Calculated properties

Ba2Cu2Zn3 (space group C2/m) | r²SCAN | states at the Fermi level: 0.58 per eV per atom
double perovskite Sr$_{2}$LaBiO$_{6}$ | r2SCAN+rVV10 | bulk modulus: 121 GPa
Co1 Pt3 (space group C2/m) | r²SCAN | sizes of spin moments (with spin-orbit coupling, Co): 2.22 μB | sizes of spin moments (with spin-orbit coupling, Pt): 0.28 μB | net spin moment (with spin-orbit coupling): 2.92 μB per formula unit
As1 Ga2 In3 N4 (space group I$\bar{4}$m2) | PET-OMat-S (machine-learned potential) | lowest optical phonon at the zone centre (negative if imaginary): 41.99 cm⁻¹
Mg2CdS3 (space group Fdd2), S on Cd's site | r2SCAN with HSE06 band edges | transition level above valence band (-1/-2): 2.45 eV | transition level below conduction band (-1/-2): 1.12 eV
B3 Nb1 Sc1 (space group Cmcm) | r²SCAN | elastic constant (C44): 216 GPa | elastic constant (C55): 236 GPa | elastic constant (C66): 210 GPa
Bi2 S5 Sr2 (space group Pnma), neutral sulfur-site vacancy (VS), S-rich chemical potentials | HSE06+D3 | formation energy: 2.15 eV
Al1 Na1 O4 Si1 (space group I$\bar{4}$), 100% unlike-species pairs, I$\bar{4}$ ordering | HSE06+BSE | binding energy of the lowest direct exciton: 1.175 eV | refractive index at 589 nm with excitons: 1.586 [measured: Al1 Na1 O4 Si1 (nephelite, P63): refractive index = 1.537 (at 589 nm, single value)]
TaNiPt (space group Ama2) | r²SCAN | absorption of a small sphere in water (400 to 700 nm): 6.5 μm²/μm³ | absorption of a small sphere in water (700 to 1350 nm): 3.6 μm²/μm³
Hf2MoPt (space group P4/mmm) | optB88-vdW | bulk modulus: 175 GPa
B1 Mg1 Ni1 Rh2 (space group P4/mmm) | r²SCAN | interband ε2 (0.5 eV): 23 | interband ε2 (0.75 eV): 24 | interband ε2 (1 eV): 32 | interband ε2 (1.25 eV): 36 | interband ε2 (1.5 eV): 35 | interband ε2 (2 eV): 25
CsLiMnCl6 (space group P312) | r2SCAN+U+rVV10 shifted to the HSE06 gap | calculated onset above band gap: 0.13 eV | onset of direct absorption at 10 per μm: 2.55 eV | direct absorption at 589 nm: 0.00 per μm | efficiency of an ideal solar cell 0.5 μm thick by direct absorption: 13.4 %
CsP2IO8 (space group C2/m) | r2SCAN shifted to the HSE06 gap | refractive index at 589 nm (at 31° from a): 1.88 | refractive index at 589 nm (along b): 1.97 | refractive index at 589 nm (at 25° from c): 2.00
Sr2Ag (space group C2/m) | r²SCAN (remark: metallic, and in good metals electrons carry most of the heat) | bulk over shear modulus: 1.93 | longitudinal sound speed: 2.85 km/s | transverse sound speed: 1.58 km/s | mean sound speed: 1.76 km/s | Debye temperature: 153 K | minimum lattice thermal conductivity: 0.29 W/(m K)
Bi1 Cu4 Sn3 (space group Pmm2) | r²SCAN | formation energy: 0.06 eV/atom
rubidium trichlorostannate(0 1 0) (space group Amm2), film 7.6 angstroms in thickness | HSE06 (remark: doubtful: the cells may differ in a second way, such as a distortion that only some of them made, so their differences needn't come from the stated change) | calculated smallest direct gap: 3.646 eV
Ba4 O9 Ta2 (space group P6$_{3}$/m) | optB88-vdW (remark: doubtful: it includes the strain energy of another functional's geometry) | formation energy: -3.36 eV/atom
cubic boron nitride (110) with a molybdenum trioxide (100) overlayer | r2SCAN+rVV10 with HSE06 band edges | valence offset (film less substrate): -1.77 eV | conduction offset (film less substrate): -4.36 eV
Hf2 Mg1 Rh2 (space group P4/mbm) | r²SCAN | absorption of a small sphere in water (400 to 700 nm): 15 μm²/μm³ | absorption of a small sphere in water (700 to 1350 nm): 7.9 μm²/μm³
NbIrSi (space group F-43m) | evGW0@PBEsol | calculated band gap: 0.86 eV
P-6m2 WC(10-10) on F-43m GaN(100) | r2SCAN+rVV10 | shortest distance across: 1.39 Å | interface dipole: -1.55 eV
Bi1 In1 S3 (space group Ama2) | r2SCAN+rVV10 | energy above hull: 69 meV/atom | cohesive energy: 3.44 eV/atom | density: 5.55 g/cm³ | formation energy with spin-orbit coupling: -0.489 eV/atom
Pd1 Pt1 Zn3 (space group Cmcm) | r²SCAN | absorption of a small sphere in water (400 to 700 nm): 26 μm²/μm³ | absorption of a small sphere in water (700 to 1350 nm): 3.5 μm²/μm³
Y2GeAt2 (space group R-3m) | r2SCAN+rVV10 | volume: 33.9 Å³/atom
ordered Sb$_{2}$Se$_{0.75}$S$_{2.25}$ (space group P$\bar{1}$), tin replacing antimony (SnSb), atomic position 2i: 0.14, 0.82, 0.53 | r2SCAN+rVV10 with HSE06 band edges | transition level above valence band (+1/-1): 0.57 eV | transition level below conduction band (+1/-1): 1.11 eV
C$_{15}$H$_{13}$KN$_{2}$OS$_{2}$ (space group P$\bar{1}$) | r2SCAN+rVV10 | nearest neighbours (C–H): 1.08 Å | nearest neighbours (C–N): 1.32 Å | nearest neighbours (C–O): 1.35 Å | nearest neighbours (C–C): 1.36 Å | nearest neighbours (C–S): 1.69 Å | nearest neighbours (K–O): 2.82 Å
Cl4 Gd1 Na1 (space group P$\bar{1}$) | an estimate of Ce³⁺'s light (r2SCAN+U ΔSCF and a learned potential's force constants) | estimated Stokes shift of Ce³⁺: 0.13 eV | estimated width of each of Ce³⁺'s two emission bands at 300 K: 139 meV
Ca4 In7 O16 Rh1 (space group Pm) | HSE06 | calculated band gap: 2.46 eV
tiemannite (mercury(II) selenide) | LAK | bulk modulus: 43 GPa [measured: bulk modulus = 53.8 GPa]
Li2CoGeS4 (space group Pc) | r²SCAN | gap slope with pressure: -15.0 meV/GPa | calculated gap slope with log volume: 0.68 eV | calculated least direct gap slope with log volume: 0.47 eV | log moment slope with log volume: 0.06 | hydrostatic bulk modulus: 45.4 GPa
devitrite (Na$_{2}$Ca$_{3}$Si$_{6}$O$_{16}$), silicon self-interstitial (Si$_{i}$) | r2SCAN with HSE06 band edges | unpaired electrons (charge +4): 0.00 | unpaired electrons (charge +2): 0.00 | unpaired electrons (charge 0): 0.00 | unpaired electrons (charge -1): 1 | unpaired electrons (charge -2): 0.00
Cu3 Ge2 Sc3 Si1 (space group P$\bar{6}$2m) | PBEsol | lowest optical phonon at the zone centre (negative if imaginary): 118.5 cm⁻¹